Q: What does r2SCAN shifted to the HSE06 gap+SOC give for FrI2F in P4/mmm, No. 123?
A: The calculated onset above band gap is 0.56 eV, the onset of direct absorption at 10 per μm is 3.39 eV, the direct absorption at 589 nm is 0.13 per μm and the efficiency of an ideal solar cell 0.5 μm thick by direct absorption is 11.5 %.

Q: What does r2SCAN+rVV10 shifted to the HSE06 gap give for Cu2SrCs3Br9 in P-3m1, No. 164?
A: The calculated onset above band gap is 0.00 eV, the onset of direct absorption at 10 per μm is 0.84 eV, the direct absorption at 589 nm is 8.4 per μm and the efficiency of an ideal solar cell 0.5 μm thick by direct absorption is 20.1 %.

Q: What does r2SCAN+rVV10 shifted to the HSE06 gap give for Ca2AsBr in C2/c, No. 15?
A: The calculated onset above band gap is 0.26 eV, the onset of direct absorption at 10 per μm is 2.74 eV, the direct absorption at 589 nm is 0.00 per μm and the efficiency of an ideal solar cell 0.5 μm thick by direct absorption is 13.4 %.

Task: estimate the r2SCAN+rVV10 shifted to the HSE06 gap result for vanadium disulfide (VS2) in P-6m2, No. 187.
Answer: calculated onset above band gap 0.02 eV, onset of direct absorption at 10 per μm 1.46 eV, direct absorption at 589 nm 22 per μm and efficiency of an ideal solar cell 0.5 μm thick by direct absorption 30.2 %

Task: estimate the r2SCAN+rVV10 shifted to the HSE06 gap result for TlLiTe2 in I-42d, No. 122.
Answer: calculated onset above band gap 0.05 eV, onset of direct absorption at 10 per μm 1.96 eV, direct absorption at 589 nm 17 per μm and efficiency of an ideal solar cell 0.5 μm thick by direct absorption 31.2 %

Q: What does r2SCAN+rVV10 shifted to the HSE06 gap give for NiTb6Br10 in P-1, No. 2 (remark: 4f levels left out)?
A: The calculated onset above band gap is 0.11 eV, the onset of direct absorption at 10 per μm is 1.14 eV, the direct absorption at 589 nm is 9.5 per μm and the efficiency of an ideal solar cell 0.5 μm thick by direct absorption is 23.6 %.

Q: What does r2SCAN shifted to the HSE06 gap+SOC give for SnSr3At2 in Immm, No. 71?
A: The calculated onset above band gap is 0.18 eV, the onset of direct absorption at 10 per μm is 1.32 eV, the direct absorption at 589 nm is 35 per μm and the efficiency of an ideal solar cell 0.5 μm thick by direct absorption is 4.8 %.

Q: What does r2SCAN+rVV10 shifted to the HSE06 gap give for ZrY2Na2Se6 in C2/m, No. 12?
A: The calculated onset above band gap is 0.70 eV, the onset of direct absorption at 10 per μm is 2.89 eV, the direct absorption at 589 nm is 0.00 per μm and the efficiency of an ideal solar cell 0.5 μm thick by direct absorption is 5.4 %.

Q: What does r2SCAN shifted to the HSE06 gap give for IrSnGaS2 in Cm, No. 8?
A: The calculated onset above band gap is 0.11 eV, the onset of direct absorption at 10 per μm is 2.39 eV, the direct absorption at 589 nm is 5.1 per μm and the efficiency of an ideal solar cell 0.5 μm thick by direct absorption is 28.4 %.

Task: estimate the r2SCAN+rVV10 shifted to the HSE06 gap result for Cd2HgS3 in Cc, No. 9.
Answer: calculated onset above band gap 0.02 eV, onset of direct absorption at 10 per μm 2.74 eV, direct absorption at 589 nm 6.4 per μm and efficiency of an ideal solar cell 0.5 μm thick by direct absorption 30.7 %

Q: What does r2SCAN+rVV10 shifted to the HSE06 gap give for ZrBi3Rb3S8 in R-3m, No. 166?
A: The calculated onset above band gap is 0.34 eV, the onset of direct absorption at 10 per μm is 2.85 eV, the direct absorption at 589 nm is 0.00 per μm and the efficiency of an ideal solar cell 0.5 μm thick by direct absorption is 6.3 %.

Task: estimate the r2SCAN+rVV10 shifted to the HSE06 gap result for C2H2K2N8O5 in Pnna, No. 52.
Answer: calculated onset above band gap 0.06 eV, onset of direct absorption at 10 per μm 3.69 eV, direct absorption at 589 nm 0.00 per μm and efficiency of an ideal solar cell 0.5 μm thick by direct absorption 10.8 %

Task: estimate the r2SCAN+U shifted to the HSE06 gap result for V3O2F6 in P-1, No. 2.
Answer: calculated onset above band gap 0.00 eV, onset of direct absorption at 10 per μm 2.28 eV, direct absorption at 589 nm 0.00 per μm and efficiency of an ideal solar cell 0.5 μm thick by direct absorption 18.3 %

Task: estimate the r2SCAN+rVV10 shifted to the HSE06 gap result for PuThCl6 in R-3, No. 148.
Answer: calculated onset above band gap 0.04 eV, onset of direct absorption at 10 per μm 1.46 eV, direct absorption at 589 nm 13 per μm and efficiency of an ideal solar cell 0.5 μm thick by direct absorption 32.4 %

Task: estimate the r2SCAN shifted to the HSE06 gap result for CoCr2Se4 in C2/m.
Answer: calculated onset above band gap 0.12 eV, onset of direct absorption at 10 per μm 1.59 eV, direct absorption at 589 nm 32 per μm and efficiency of an ideal solar cell 0.5 μm thick by direct absorption 29.7 %

Task: estimate the r2SCAN shifted to the HSE06 gap result for Sn4AuK3 in Pmmn, No. 59.
Answer: calculated onset above band gap 0.10 eV, onset of direct absorption at 10 per μm 1.23 eV, direct absorption at 589 nm 26 per μm and efficiency of an ideal solar cell 0.5 μm thick by direct absorption 24.2 %